DFT results

According to r2SCAN+U, NiZrTeO6 (space group P-31c) has a Curie Weiss temperature of -15 K. According to r2SCAN+rVV10, C14H22CoN4O12 (space group P-1) has a Curie Weiss temperature of -0.98 K.